Computed values

Si9C7 in R3m
functional: r2SCAN+rVV10
unit cell volume (hexagonal axes, 48 atoms): 548.2 Å³
volume per atom: 11.42 Å³